{"compound": "K3SbSe3S", "space_group": "R3c, rhombohedral", "method": "r2SCAN+rVV10", "E above hull [meV per atom]": 1, "cohesive energy per atom [eV/atom]": 3.13, "D_calc [g/cm3]": 3.43, "formation energy E_f calculated with spin–orbit coupling (SOC) [eV/atom]": -1.037}
{"compound": "Mg2SnSiP4", "space_group": "I-4, tetragonal", "method": "DFT-r2SCAN", "average on-site IFC (Mg) [N/m]": 101, "average on-site IFC (Sn) [N/m]": 189, "average on-site IFC (Si) [N/m]": 235, "average on-site IFC (P) [N/m]": 171}